compound  symmetry  case  functional  result
NpNa6O6  R-3  -  r²SCAN+U  magnetisation μ0M 0.065 T
RuAgO3  R-3  -  r2SCAN  ΔEf -0.80 eV/atom
ZnRbSb  P-6m2  -  r²SCAN+rVV10  m*_DOS (electrons) 0.12 m_0; NC (300 K) 1.1e+18 per cm³; energy of the next conduction band above the lowest one 0.87 eV; valence-band hole effective mass 0.36 m_0; mdh* 1.1 m_0; Nv at 300 K 2.8e+19 per cm³
PbRb2HBr5  Cmc21  -  r²SCAN+rVV10  volume 32.5 Å^3/atom
ordered zinc-blende GaInAs2  -  zirconium hopping between interstitial positions, q=+2  HSE06  migration barrier in the (0 0 1) plane 1.15 eV
VS2 (vanadium disulfide)  C2/m  -  r²SCAN+rVV10  mean Bader atomic volume of vanadium 8.6 Å^3; mean Bader atomic volume of sulfur 22.8 Å^3
GaIn3Ba2O8  R-3m  -  PBEsol+D3  calculated band gap 1.38 eV
Pd6B  C2/c  -  r2SCAN  free-carrier plasma frequency 5.18 eV; RMS Fermi velocity 5.08 ×10⁵ m/s; resistivity–mean free path product (ρλ) 11.7 ×10⁻¹⁶ Ω m²; minimum plasma frequency 4.96 eV; Drude plasma energy (maximum over directions) 5.32 eV; electrical resistivity times electron mean free path (ρ·λ) for transport along the best axis 11.2 ×10⁻¹⁶ Ω m²
emplectite CuBiS2  -  -  phonons at Γ and the response to a field (r²SCAN+rVV10)  AMSET input static dielectric constant ε0 24.0; effective polar-optical-phonon (POP) energy 23 meV
ZnSiAsP  I212121  -  phonons at Γ and the response to a field (r²SCAN)  AMSET input static dielectric constant ε0 11.9; effective polar-optical-phonon (POP) energy 42 meV
SnNb4GeC2  P-6m2  -  r2SCAN  volume-normalised absorption cross-section of a small spherical particle in water over 400–700 nm 13 μm²/μm³; volume-normalised absorption cross-section of a small spherical particle in water over 700–1350 nm 5.2 μm²/μm³
Zn3Hg2Se3Te2  R3m  (11-20) facet, film thickness 6.3 Å  HSE06  calculated band gap 2.03 eV